{"formula": "Bi3O2S2Cl", "sg": "I4mm", "xc": "r²SCAN+rVV10", "unit-cell volume (Z = 2) [Å³]": 333.6}